| compound | theory | remark | result |
|---|---|---|---|
| P63/mmc Mg(0001) on R-3m B6As(01-12) | r2SCAN+rVV10 | this method failed a lab check: work of separation | ideal work of separation (W_sep) 2.20 J/m^2 |
| P63/mmc LiO(10-10) on Pnma Sb2Se3(100) | r2SCAN+rVV10 | - | ideal work of separation (W_sep) 0.184 J/m^2; minimum interfacial distance 2.52 Å; interfacial dipole energy -0.604 eV |
| film of Ba4As2O(001) on GaSb(110) | r2SCAN+rVV10 | - | ideal work of separation (W_sep) 0.55 J/m^2; minimum interfacial distance 2.35 Å; interfacial dipole energy -1.55 eV |
| Pm-3m SrZrO3(110) on I-42d CuInSe2(110) | r2SCAN+rVV10 | - | ideal work of separation (W_sep) 1.08 J/m^2; minimum interfacial distance 2.02 Å; interfacial dipole energy -0.948 eV |
| Pm-3m FeCo(110) on P4/mmm TiAl(110) | r2SCAN+rVV10 | - | ideal work of separation (W_sep) 3.99 J/m^2; minimum interfacial distance 2.39 Å; ΔΦ (FeCo relative to TiAl) 0.94 eV |
| film of InS(010) on cubic CdSe(110) | r2SCAN+rVV10 | - | ideal work of separation (W_sep) 0.72 J/m^2; minimum interfacial distance 2.51 Å; interfacial dipole energy 0.86 eV |
| P21/m HfS3(001) on P4/mbm RbAlF4(100) | r2SCAN+rVV10 | - | ideal work of separation (W_sep) 0.228 J/m^2; minimum interfacial distance 3.01 Å; interfacial dipole energy 0.0336 eV |
| film of InGaZnO4(11-20) on GeS(100) | r2SCAN+rVV10 | - | ideal work of separation (W_sep) 0.66 J/m^2; minimum interfacial distance 1.93 Å; interfacial dipole energy -0.01 eV |
| film of AlP(110) on ZnSnO3(11-20) | r2SCAN+rVV10 | - | ideal work of separation (W_sep) 2.13 J/m^2; minimum interfacial distance 1.68 Å; interfacial dipole energy -0.83 eV |
| Cr(110)/IrSi(011) interface | r2SCAN+rVV10 | - | separation work 3.92 J/m^2; effective work of adhesion min(W_sep, 2γ_metal) 3.92 J/m^2; wetting angle 75 deg; interfacial distance 1.88 Å |
| film of CuAl(10-1) on ZrB2(10-11) | r2SCAN+rVV10 | - | ideal work of separation (W_sep) 2.98 J/m^2; minimum interfacial distance 1.97 Å; ΔΦ (CuAl relative to ZrB2) 0.150 eV |
| film of ThSe2(100) on AlAs(110) | r2SCAN+rVV10 | - | ideal work of separation (W_sep) 0.433 J/m^2; minimum interfacial distance 2.32 Å; interfacial dipole energy 0.506 eV |
| film of NbAs2(001) on InP(110) | r2SCAN+rVV10 | this method failed a lab check: work of separation | ideal work of separation (W_sep) 1.88 J/m^2 |
| film of NdPt2(100) on CuTe(001) | r2SCAN+rVV10 | - | ideal work of separation (W_sep) 1.82 J/m^2; minimum interfacial distance 2.54 Å; ΔΦ (NdPt2 relative to CuTe) -1.98 eV |
| Fm-3m MgS(100) on P42/nmc ZrO2(001) | r2SCAN+rVV10 | - | ideal work of separation (W_sep) 1.65 J/m^2; minimum interfacial distance 1.98 Å; interfacial dipole energy -0.782 eV |
| P-62m Pd2Si(10-10) on Fm-3m PaN(110) | r2SCAN+rVV10 | - | ideal work of separation (W_sep) 2.78 J/m^2; minimum interfacial distance 2.48 Å; ΔΦ (Pd2Si relative to PaN) 1.90 eV |
| film of Bi2SiO5(100) on cubic ZnS(100) | r2SCAN+rVV10 | - | ideal work of separation (W_sep) 1.52 J/m^2; minimum interfacial distance 1.98 Å |
| Sb(0001)/NaTaO3(120) interface | r2SCAN+rVV10 | this method failed a lab check: a work of adhesion's change between two substrates | separation work 0.240 J/m^2; effective work of adhesion min(W_sep, 2γ_metal) 0.236 J/m^2 |
| F-43m TiCoSb(110) on F-43m BN(110) | r2SCAN+rVV10 | - | ideal work of separation (W_sep) 1.25 J/m^2; minimum interfacial distance 1.89 Å; interfacial dipole energy -1.27 eV |
| CuZn(110)/Al-terminated Ta2AlC(0001) interface | r2SCAN+rVV10 | - | separation work 3.02 J/m^2; effective work of adhesion min(W_sep, 2γ_metal) 3.02 J/m^2; wetting angle 29 deg; interfacial distance 2.11 Å |
| Ag(001)/Mo2N(101) interface | r2SCAN+rVV10 | - | separation work 2.01 J/m^2; effective work of adhesion min(W_sep, 2γ_metal) 2.01 J/m^2; wetting angle 56.3 deg; interfacial distance 2.03 Å |
| film of MnO2(101) on BaI2(001) | r2SCAN+rVV10 | - | ideal work of separation (W_sep) 0.65 J/m^2; minimum interfacial distance 2.72 Å; interfacial dipole energy 0.74 eV |
| film of HgIn(01-12) on Cu(110) | r2SCAN+rVV10 | - | ideal work of separation (W_sep) 2.24 J/m^2; minimum interfacial distance 2.63 Å; ΔΦ (HgIn relative to Cu) -0.55 eV |
| film of Sn(101) on ScS(100) | r2SCAN+rVV10 | - | ideal work of separation (W_sep) 0.94 J/m^2; minimum interfacial distance 2.96 Å; ΔΦ (Sn relative to ScS) 1.35 eV |
| film of BaTe2(101) on PbZrO3(011) | r2SCAN+rVV10 | - | ideal work of separation (W_sep) 0.96 J/m^2; minimum interfacial distance 2.46 Å; interfacial dipole energy -0.90 eV |
| film of tetragonal ZrO2(001) on MnS(100) | r2SCAN+rVV10 | - | ideal work of separation (W_sep) 1.50 J/m^2; minimum interfacial distance 2.04 Å; interfacial dipole energy 0.45 eV |
| film of TaB(010) on NbRuSb(110) | r2SCAN+rVV10 | this method failed a lab check: work of separation | ideal work of separation (W_sep) 4.22 J/m^2 |
| Fm-3m LaH2(111) on P63/mmc Ru(0001) | r2SCAN+rVV10 | - | ideal work of separation (W_sep) 2.83 J/m^2; minimum interfacial distance 1.75 Å; ΔΦ (LaH2 relative to Ru) -2.62 eV |
| Pbca ZnAs(001) on R-3m KTbS2(0001) | r2SCAN+rVV10 | - | ideal work of separation (W_sep) 0.22 J/m^2; minimum interfacial distance 3.35 Å; interfacial dipole energy 1.69 eV |
| film of Pt(111) on Er(0001) | r2SCAN+rVV10 | - | ideal work of separation (W_sep) 5.48 J/m^2; minimum interfacial distance 2.62 Å; ΔΦ (Pt relative to Er) 2.35 eV |
| film of TiN(100) on Rb2P3(011), fit 2 | r2SCAN+rVV10 | this method failed a lab check: work of separation | ideal work of separation (W_sep) 0.508 J/m^2 |
| film of Ca2Al2O5(010) on TiO2(101) (P4_2/mnm) | r2SCAN+rVV10 | - | ideal work of separation (W_sep) 1.82 J/m^2; minimum interfacial distance 1.80 Å; interfacial dipole energy -0.791 eV |